First-principles data

## C21H14BrClN2 (P-1), bromine monovacancy (V_Br)
r2SCAN+rVV10 with HSE06 band edges results
remark: further charges may be stable
ZPL (h⁺ capture at q = -1): 3.17 eV
relaxation energy for hole capture in charge state -1: 0.61 eV
average phonon energy ⟨ħω⟩ for hole trapping at a defect of charge -1: 102 meV
classical barrier ΔE_b for non-radiative hole capture in the -1 charge state: 2.72 eV
emission peak energy for radiative hole capture in charge state -1: 2.57 eV
full width at half maximum of the emission band at 300 K for hole capture at charge -1: 0.60 eV

## GaInO4Zn (R3m), zinc-site cobalt (Co_Zn)
DD-RSH-CAM results
remark: further charges may be stable
ZPL (h⁺ capture at q = 0): 2.44 eV
relaxation energy for hole capture in charge state 0: 1.22 eV
average phonon energy ⟨ħω⟩ for hole trapping at a defect of charge 0: 68 meV
Huang–Rhys factor (lower bound) for hole capture in the 0 charge state: 18.1
classical barrier ΔE_b for non-radiative hole capture in the 0 charge state: 0.30 eV
emission peak energy for radiative hole capture in charge state 0: 1.21 eV

## HInO4Se (P-1), indium-site nickel (Ni_In), on the 2i (0.11, 0.02, 0.19) site
r2SCAN with HSE06 band edges results
remark: further charges may be stable
zero-phonon line for electron capture in charge state 0: 3.44 eV
lattice reorganization energy λ (e⁻ capture, initial q = 0): 0.95 eV
mean phonon energy E_ph for capture of an electron by the 0 charge state: 75 meV
lower bound on the Huang–Rhys factor S for electron capture in charge state 0: 12.6
classical NMP barrier (e⁻ capture, initial charge state 0): 1.64 eV
vertical emission energy for radiative electron capture by the 0 state: 2.49 eV

## 2H-S2W (P6_3/mmc), sulfur-site bismuth (Bi_S)
DD-RSH-CAM results
zero-phonon line for electron capture in charge state 0: 1.32 eV
lattice reorganization energy λ (e⁻ capture, initial q = 0): 0.08 eV
300 K emission peak width (FWHM) for capture of a CBM electron by the 0 charge state: 0.15 eV

## AgGeInTe4 (I-4), tellurium monovacancy (V_Te)
r2SCAN+rVV10 with HSE06 band edges results
ZPL (h⁺ capture at q = -1): 0.79 eV
relaxation energy for hole capture in charge state -1: 0.18 eV
average phonon energy ⟨ħω⟩ for hole trapping at a defect of charge -1: 12 meV
Huang–Rhys factor (lower bound) for hole capture in the -1 charge state: 15.2
classical barrier ΔE_b for non-radiative hole capture in the -1 charge state: 0.51 eV
emission peak energy for radiative hole capture in charge state -1: 0.61 eV

## cristobalite-like GeSe2 (I-42d), germanium-on-selenium antisite (Ge_Se)
r2SCAN+rVV10 with HSE06 band edges results
remark: further charges may be stable
zero-phonon line for electron capture in charge state +2: 1.53 eV
lattice reorganization energy λ (e⁻ capture, initial q = +2): 0.52 eV
mean phonon energy E_ph for capture of an electron by the +2 charge state: 17 meV
lower bound on the Huang–Rhys factor S for electron capture in charge state +2: 31.5
classical NMP barrier (e⁻ capture, initial charge state +2): 0.49 eV
vertical emission energy for radiative electron capture by the +2 state: 1.01 eV

## sinoite (N2OSi2), nitrogen-site sulfur (S_N)
HSE06 hybrid DFT results
ZPL (h⁺ capture at q = -2): 5.61 eV
full width at half maximum of the emission band at 300 K for hole capture at charge -2: 0.88 eV

## Be3Se4Zn (P-43m), selenium-on-zinc antisite (Se_Zn)
r2SCAN with HSE06 band edges results
remark: further charges may be stable
ZPL (h⁺ capture at q = -2): 2.25 eV
relaxation energy for hole capture in charge state -2: 0.79 eV
average phonon energy ⟨ħω⟩ for hole trapping at a defect of charge -2: 24 meV
Huang–Rhys factor (lower bound) for hole capture in the -2 charge state: 32.5
classical barrier ΔE_b for non-radiative hole capture in the -2 charge state: 0.66 eV
emission peak energy for radiative hole capture in charge state -2: 1.45 eV

## Ge4Se9 (Pca2_1), selenium monovacancy (V_Se), crystallographic site 4a located at 0.15, 0.3, 0.09
HSE06 hybrid DFT results
remark: further charges may be stable
ZPL (h⁺ capture at q = -1): 1.96 eV
relaxation energy for hole capture in charge state -1: 0.71 eV
average phonon energy ⟨ħω⟩ for hole trapping at a defect of charge -1: 15 meV
Huang–Rhys factor (lower bound) for hole capture in the -1 charge state: 48.3
classical barrier ΔE_b for non-radiative hole capture in the -1 charge state: 0.55 eV
emission peak energy for radiative hole capture in charge state -1: 1.25 eV

## hafnon (HfO4Si), phosphorus in an interstitial position (P_i)
r2SCAN with HSE06 band edges results
remark: further charges may be stable
ZPL (h⁺ capture at q = -1): 3.96 eV
relaxation energy for hole capture in charge state -1: 1.24 eV
average phonon energy ⟨ħω⟩ for hole trapping at a defect of charge -1: 63 meV
Huang–Rhys factor (lower bound) for hole capture in the -1 charge state: 19.7
classical barrier ΔE_b for non-radiative hole capture in the -1 charge state: 1.48 eV
emission peak energy for radiative hole capture in charge state -1: 2.72 eV

## 9R perovskite BaO3Si, barium self-interstitial (Ba_i)
r2SCAN with HSE06 band edges results
remark: further charges may be stable
ZPL (h⁺ capture at q = 0): 3.18 eV
relaxation energy for hole capture in charge state 0: 1.44 eV
average phonon energy ⟨ħω⟩ for hole trapping at a defect of charge 0: 67 meV
emission peak energy for radiative hole capture in charge state 0: 1.74 eV
full width at half maximum of the emission band at 300 K for hole capture at charge 0: 0.79 eV

## Ba2Na2O2S4U (P-1), sulfur-on-oxygen antisite (S_O)
r2SCAN with HSE06 band edges results
zero-phonon line for electron capture in charge state +1: 2.05 eV
lattice reorganization energy λ (e⁻ capture, initial q = +1): 0.74 eV
mean phonon energy E_ph for capture of an electron by the +1 charge state: 26 meV
lower bound on the Huang–Rhys factor S for electron capture in charge state +1: 29.0
classical NMP barrier (e⁻ capture, initial charge state +1): 0.58 eV
vertical emission energy for radiative electron capture by the +1 state: 1.31 eV

## Al7BN8 (Cm), aluminum-site antimony (Sb_Al), site 4b, x/a = 0.34, y/b = 0.24, z/c = 0.17
r2SCAN with HSE06 band edges results
ZPL (h⁺ capture at q = +1): 2.77 eV
relaxation energy for hole capture in charge state +1: 1.20 eV
average phonon energy ⟨ħω⟩ for hole trapping at a defect of charge +1: 67 meV
Huang–Rhys factor (lower bound) for hole capture in the +1 charge state: 17.8
classical barrier ΔE_b for non-radiative hole capture in the +1 charge state: 0.52 eV
emission peak energy for radiative hole capture in charge state +1: 1.57 eV

## defect chalcopyrite Al2HgSe4, selenium-on-mercury antisite (Se_Hg)
r2SCAN with HSE06 band edges results
zero-phonon line for electron capture in charge state +1: 1.58 eV
lattice reorganization energy λ (e⁻ capture, initial q = +1): 0.43 eV
mean phonon energy E_ph for capture of an electron by the +1 charge state: 30 meV
lower bound on the Huang–Rhys factor S for electron capture in charge state +1: 14.4
classical NMP barrier (e⁻ capture, initial charge state +1): 0.78 eV
vertical emission energy for radiative electron capture by the +1 state: 1.15 eV

## MgPS2Se (C2/m), sulfur-site arsenic (As_S)
r2SCAN+rVV10 with HSE06 band edges results
zero-phonon line for electron capture in charge state 0: 1.76 eV
lattice reorganization energy λ (e⁻ capture, initial q = 0): 0.41 eV
mean phonon energy E_ph for capture of an electron by the 0 charge state: 40 meV
lower bound on the Huang–Rhys factor S for electron capture in charge state 0: 10.3
vertical emission energy for radiative electron capture by the 0 state: 1.35 eV

## O3W (Pbcn), tungsten-site neodymium (Nd_W)
r2SCAN with HSE06 band edges results
remark: further charges may be stable
zero-phonon line for electron capture in charge state -2: 1.65 eV
lattice reorganization energy λ (e⁻ capture, initial q = -2): 1.43 eV
mean phonon energy E_ph for capture of an electron by the -2 charge state: 61 meV
lower bound on the Huang–Rhys factor S for electron capture in charge state -2: 23.4
classical NMP barrier (e⁻ capture, initial charge state -2): 0.01 eV